Calculated properties

[r2SCAN meta-GGA] CsSrPO4 (P21/m, #11): conventional cell volume (Z = 2) = 259.1 Å³, volume per atom = 18.51 Å³